When monoclinic ordered PtIn0.5Ga0.5 (space group P21/m) is calculated with r2SCAN, the unscreened intraband plasma energy is 6.26 eV, the lowest bare plasma energy over all polarisations is 4.93 eV, the lowest volume plasmon energy Ep is 12.70 eV, the −ε1/ε2 at 633 nm is 0.18, the opaque-surface solar absorptance α_sol is 38 % and the visible transmittance T_vis at a film thickness of 10 nm is 30 %. When tetragonal YRh2PtB (space group P4/mmm) is calculated with r2SCAN, the unscreened intraband plasma energy is 1.68 eV, the lowest bare plasma energy over all polarisations is 1.28 eV, the lowest volume plasmon energy Ep is 13.79 eV, the opaque-surface solar absorptance α_sol is 44 %, the visible transmittance T_vis at a film thickness of 10 nm is 15 % and the spectral width of the hyperbolic regime is 0.00 eV.